Simulation summary

Sc3AlO in No. 194 was studied in r²SCAN, where its average QTAIM atomic volume of Sc equals 12.8 Å3, its average QTAIM atomic volume of Al equals 35.1 Å3 and its average QTAIM atomic volume of O equals 11.3 Å3. Within r²SCAN, W2MoAl8 in No. 12 is found to have an average QTAIM atomic volume of W of 32.5 Å3, an average QTAIM atomic volume of Mo of 26.5 Å3 and an average QTAIM atomic volume of Al of 9.1 Å3. In2RhS4 in Imma was studied in r²SCAN, where its average QTAIM atomic volume of In equals 18.7 Å3, its average QTAIM atomic volume of Rh equals 14.8 Å3 and its average QTAIM atomic volume of S equals 24.2 Å3. PbBi2Te2Se2 in No. 166 was studied in r2SCAN+rVV10, where its average QTAIM atomic volume of Pb equals 25.6 Å3, its average QTAIM atomic volume of Bi equals 26.1 Å3, its average QTAIM atomic volume of Te equals 41.2 Å3 and its average QTAIM atomic volume of Se equals 31.4 Å3. Within r2SCAN+rVV10, CsTlB2Cl8 in No. 148 is found to have an average QTAIM atomic volume of Cs of 35.7 Å3, an average QTAIM atomic volume of Tl of 33.0 Å3, an average QTAIM atomic volume of B of 2.5 Å3 and an average QTAIM atomic volume of Cl of 31.1 Å3. Within r²SCAN, SrCaMgAg in No. 216 is found to have an average QTAIM atomic volume of Sr of 22.6 Å3, an average QTAIM atomic volume of Ca of 17.9 Å3, an average QTAIM atomic volume of Mg of 37.6 Å3 and an average QTAIM atomic volume of Ag of 43.8 Å3. Ba3GaS4Br in No. 62 was studied in r2SCAN+rVV10, where its average QTAIM atomic volume of Ba equals 26.6 Å3, its average QTAIM atomic volume of Ga equals 11.5 Å3, its average QTAIM atomic volume of S equals 31.4 Å3 and its average QTAIM atomic volume of Br equals 35.4 Å3. La2Pt3CuP4 in No. 115 was studied in r²SCAN, where its average QTAIM atomic volume of La equals 20.0 Å3, its average QTAIM atomic volume of Pt equals 19.8 Å3, its average QTAIM atomic volume of Cu equals 12.9 Å3 and its average QTAIM atomic volume of P equals 16.3 Å3. Within r²SCAN, Sr3Mg3In8 in No. 71 is found to have an average QTAIM atomic volume of Sr of 21.3 Å3, an average QTAIM atomic volume of Mg of 12.8 Å3 and an average QTAIM atomic volume of In of 35.2 Å3. K2HgZn2Br6 in No. 2 was studied in r2SCAN+rVV10, where its average QTAIM atomic volume of K equals 22.8 Å3, its average QTAIM atomic volume of Hg equals 42.9 Å3, its average QTAIM atomic volume of Zn equals 13.4 Å3 and its average QTAIM atomic volume of Br equals 38.9 Å3. Within r²SCAN, Fe4RhPd in No. 216 is found to have an average QTAIM atomic volume of Fe of 10.9 Å3, an average QTAIM atomic volume of Rh of 17.0 Å3 and an average QTAIM atomic volume of Pd of 16.6 Å3. EuAg4In8 in No. 139 was studied in r²SCAN, where its average QTAIM atomic volume of Eu equals 22.8 Å3, its average QTAIM atomic volume of Ag equals 20.7 Å3 and its average QTAIM atomic volume of In equals 23.7 Å3.